DFT results

* MgGaAlSe4 (I-4, No. 82): r2SCAN+rVV10 shifted to the HSE06 gap optical absorption edge at 1 μm⁻¹ (direct transitions only) 3.29 eV, theoretical E_onset − Eg 0.03 eV, optical absorption edge at 10 μm⁻¹ (direct transitions only) 3.87 eV, optical absorption coefficient for vertical transitions at a wavelength of 589 nm 0.00 per μm, ideal PCE at 0.5 μm absorber thickness (direct transitions only) 2.3 %
* Sr3Au2 (P4/mbm, No. 127): r²SCAN interband ε2 at 3 eV 3.2, interband ε2 at 5 eV 3.1
* RuSi4P4 (P1): r²SCAN (remark: without LO-TO splitting) highest phonon wavenumber at q = 0 (without LO–TO splitting) 524 cm^-1
* Tl2RhF6 (Fm-3m, No. 225), -3% uniaxial strain along [110]: rev-vdW-DF2 electronic DOS in a window of about ±0.2 eV centered on the Fermi energy 0.735 states/eV per atom, spin polarisation of the electronic states near the Fermi level -86.37 %, max. atomic spin moment ms 0.605 μB
* SrGaTaO5 (C2/c): r²SCAN rms displacement of Ta along the a axis at 298 K 0.066 angstrom, rms displacement u_rms of Ta along [010] at T = 298 K 0.062 angstrom, u_rms of Ta along c at 298 K 0.065 angstrom, rms displacement of O along the a axis at 298 K 0.092 angstrom, rms displacement u_rms of O along [010] at T = 298 K 0.080 angstrom, u_rms of O along c at 298 K 0.096 angstrom
* YCoB (P4/nmm, No. 129): r2SCAN+rVV10 absorption cross section per particle volume (C_abs/V) for a small sphere immersed in water, 400 to 700 nm 23 μm²/μm³, absorption cross section per particle volume (C_abs/V) for a small sphere immersed in water, 700 to 1350 nm 6.3 μm²/μm³
* BaCa2O3 (P-3m1, No. 164), holes: r2SCAN + spin-orbit coupling thermoelectric power at 900 K and a carrier density of 1e+18 cm⁻³ 855 μV/K, thermoelectric power at 900 K and a carrier density of 1e+19 cm⁻³ 656 μV/K, thermoelectric power at 900 K and a carrier density of 1e+20 cm⁻³ 459 μV/K, thermoelectric power at 900 K and a carrier density of 1e+21 cm⁻³ 269 μV/K
* ordered InTe0.5Se0.5 (R3m, No. 160): mBEEF electron effective mass 0.11 m0
* SrRh2Sn2 (I4/mmm, No. 139): r²SCAN bare plasma frequency ωpl 3.88 eV, root-mean-square Fermi velocity 6.36 ×10⁵ m/s, ρλ 21.8 ×10⁻¹⁶ Ω m², minimum unscreened plasma frequency 3.43 eV, maximum Drude plasma frequency 4.64 eV, product of resistivity and electron mean free path along the most favourable axis 18.1 ×10⁻¹⁶ Ω m²
* Ba4PtHgI2 (P2/m): r2SCAN+rVV10 electronic density of states N(EF) with SO coupling 0.32 per eV per atom
* Pd4Te (P-421c, No. 114), (001) face, 14.4 Å film: HSE06 electronic DOS in a window of about ±0.2 eV centered on the Fermi energy 0.423 states/eV per atom
* SrCaMgSbAs (Cmc21, No. 36), V_Sr: r2SCAN+rVV10 with HSE06 band edges (remark: further charges may be stable) ε(2+/−) − Ev 0.10 eV, Ec − ε(2+/−) 1.46 eV, ε(−/2−) − Ev 0.21 eV, Ec − ε(−/2−) 1.35 eV
* Na4PdIn3O8 (C2/m): r²SCAN minimum Pd–O interatomic distance 2.08 angstrom, minimum In–O interatomic distance 2.16 angstrom, minimum Na–O interatomic distance 2.32 angstrom
* KLaHgBr6 (P-31c, No. 163): r2SCAN+rVV10 E above hull 85 meV atom⁻¹, crystal binding energy relative to isolated atoms 3.22 eV per atom, ρ 4.37 g/cc, ΔHf (incl. SOC) -1.569 eV per atom
* amorphous Na2O-K2O-BaO-Al2O3-SiO2-P2O5 (molar ratio 9.2:10.9:12.3:8.1:2.4:57.2): r2SCAN+rVV10 (remark: a learned potential made the glass) minimum thermal conductivity at 300 K (Cahill-Pohl model) 0.82 W m-1 K-1, Cahill minimum lattice thermal conductivity κ_min at high temperature 0.90 W m-1 K-1, longitudinal sound velocity 4.43 km s⁻¹, transverse acoustic velocity 2.53 km s⁻¹
* Rb2NpPuS4 (P2/m, No. 10): r2SCAN+rVV10 m*h,b 0.38 m0, mh at 6° to [100] 4.3 m0, hole effective mass at 6° from the c* axis 28 m0